{"compound": "tetragonal CsH5K2Zn", "space_group": "I4/mcm", "method": "r2SCAN + spin-orbit coupling", "valence spin splitting [meV]": 0.00, "valence spin splitting coefficient α [eV Å]": 0.00, "conduction spin splitting [meV]": 0.00, "conduction spin splitting coefficient α [eV Å]": 0.00}
{"compound": "rocksalt lithium bromide", "method": "r2SCAN + spin-orbit coupling", "valence spin splitting [meV]": 0.00, "valence spin splitting coefficient α [eV Å]": 0.00, "conduction spin splitting [meV]": 0.00, "conduction spin splitting coefficient α [eV Å]": 0.00}
{"compound": "trigonal magnesium alanate", "space_group": "P-3m1", "method": "r2SCAN + spin-orbit coupling", "valence spin splitting [meV]": 0.00, "valence spin splitting coefficient α [eV Å]": 0.00, "conduction spin splitting [meV]": 0.00, "conduction spin splitting coefficient α [eV Å]": 0.00}
{"compound": "orthorhombic B14BeCa", "space_group": "Imma", "method": "r2SCAN + spin-orbit coupling", "valence spin splitting [meV]": 0.00, "valence spin splitting coefficient α [eV Å]": 0.00, "conduction spin splitting [meV]": 0.00, "conduction spin splitting coefficient α [eV Å]": 0.00}